At the r2SCAN + SOC level, LaInTe2 (Amm2) (remark: The undoped crystal's own electrons and holes change the coefficient by 10 μV/K or more up to 10¹⁹ per cm³ at 600 K and up to 10²⁰ at 900 K, and the second set's often at heavier doping and lower temperature too. Those values, of which some even have their sign reversed, hang on the gap, and on giving electrons and holes the same relaxation time. r2SCAN usually makes a gap too narrow. HSE06 gives these bands a gap of 0.41 eV) shows a σ/τ at zero doping and T = 300 K of 0.015 ×10¹⁸ per Ω m s, a σ/τ at zero doping and T = 600 K of 0.58 ×10¹⁸ per Ω m s and a σ/τ at zero doping and T = 900 K of 2.4 ×10¹⁸ per Ω m s.
At the r2SCAN + SOC level, CdSnSbP (I212121) (remark: The undoped crystal's own electrons and holes change the coefficient by 10 μV/K or more up to 10¹⁸ per cm³ at 300 K, up to 10¹⁹ at 600 K and up to 10²⁰ at 900 K, and the second set's often at heavier doping and lower temperature too. Those values, of which some even have their sign reversed, hang on the gap, and on giving electrons and holes the same relaxation time. r2SCAN usually makes a gap too narrow. HSE06 gives these bands a gap of 0.28 eV) shows a σ/τ at zero doping and T = 300 K of 0.27 ×10¹⁸ per Ω m s, a σ/τ at zero doping and T = 600 K of 0.85 ×10¹⁸ per Ω m s and a σ/τ at zero doping and T = 900 K of 1.8 ×10¹⁸ per Ω m s.
According to r2SCAN + SOC, HgC12N6H8Br2 (P-1) (remark: The undoped crystal's own electrons and holes change the coefficient by 10 μV/K or more up to 10¹⁸ per cm³ at 900 K, and the second set's often at heavier doping and lower temperature too. Those values hang on the gap, and on giving electrons and holes the same relaxation time. r2SCAN usually makes a gap too narrow. HSE06 gives these bands a gap of 2.51 eV) has a relaxation-time-normalized electrical conductivity of the undoped crystal along its most conductive axis at 900 K of 0.0050 ×10¹⁸ per Ω m s, a second-largest eigenvalue of the σ/τ tensor at zero doping and 900 K of 0.0014 ×10¹⁸ per Ω m s and a smallest eigenvalue of the σ/τ tensor at zero doping and 900 K of 0.00080 ×10¹⁸ per Ω m s.
At the HSE06 + SOC level, ordered CdSn0.5Si0.5As2 (I-4) shows a ratio of a-axis electrical conductivity to relaxation time at 600 K without doping of 0.00057 ×10¹⁸ per Ω m s, a ratio of a-axis electrical conductivity to relaxation time at 900 K without doping of 0.020 ×10¹⁸ per Ω m s, an intrinsic electrical conductivity in the c direction divided by the relaxation time at 600 K of 0.00057 ×10¹⁸ per Ω m s and an intrinsic electrical conductivity in the c direction divided by the relaxation time at 900 K of 0.020 ×10¹⁸ per Ω m s.